Calculated properties

orthorhombic lithium beryllium phosphide Li4BeP2 (Pmm2) by LAK → net magnetization 0.0 μB per atom
trigonal thallium oxide Tl3O2 (P-3m1) by r2SCAN+rVV10 (remark: the magnetic order is undecided) → net magnetization 0.1 μB per atom
monoclinic rubidium chromium tin oxide RbCrSn3O8 (Cm) by r2SCAN → net magnetization 0.2 μB per atom
rhombohedral Ba4O12SiTi3 (R-3m) by r2SCAN → net magnetization 0.0 μB per atom
orthorhombic lanthanum nickel antimonide LaNi5Sb3 (Cmcm) by r2SCAN → net magnetization 0.0 μB per atom
monoclinic KLaS4Si (P2_1) by r2SCAN → net magnetization 0.0 μB per atom
cubic magnesium rhodium hydride Mg2RhH7 (Fm-3m) by r2SCAN → net magnetization 0.0 μB per atom
delafossite LaCuO2 (R-3m) by PBE → net magnetization 0.0 μB per atom
rhombohedral barium titanium fluoride BaTiF6 (R-3m) by r2SCAN+rVV10 → net magnetization 0.0 μB per atom
K3AsSe3 (P213) by r2SCAN+rVV10 → net magnetization 0.0 μB per atom
AgZnNbSe4 (P-42m) by r2SCAN+rVV10 → net magnetization 0.0 μB per atom
orthorhombic K4PdSn4 intermetallic (I222) by r2SCAN → net magnetization 0.0 μB per atom
tetragonal BiPbPo (P4/nmm) by r2SCAN → net magnetization 0.0 μB per atom
cubic Mn2O4Si (Fd-3m) by PBE → net magnetization 0.0 μB per atom
cubic LiPdPtAl intermetallic (F-43m) by PBEsol → net magnetization 0.0 μB per atom